{"compound": "BiInCl6", "space_group": "R-3", "method": "hybrid DFT (HSE06)", "conventional cell volume (hexagonal axes) [Å³]": 663.8, "number of formula units Z": 3, "volume per atom [Å³]": 27.66}
{"compound": "orthorhombic SrBiF5", "space_group": "Pbcm, No. 57", "method": "DFT (r2SCAN)", "conventional cell volume (Z = 4) [Å³]": 432.0}
{"compound": "PtCuZn4", "space_group": "C2/m", "method": "hybrid DFT (HSE06)", "unit cell volume [Å³]": 168.3, "number of atoms in the cell": 12}
{"compound": "Zr8Pt2CuNi", "space_group": "I4/mmm", "method": "MACE-MPA-0 (machine-learned potential)", "cell volume V [Å³]": 470.6, "number of formula units Z": 2, "volume per atom [Å³]": 19.61}